Calculated properties

Crystal & Symmetry & Method & Result \\
\hline
scheelite-type calcium selenate & - & DFT-r2SCAN & shear modulus G 43 GPa; elastic modulus (E) 111 GPa \\
Np$_{2}$H$_{2}$BrCl$_{3}$ & Pm, No. 6 & DFT-HSE06 & calculated energy band gap 3.37 eV \\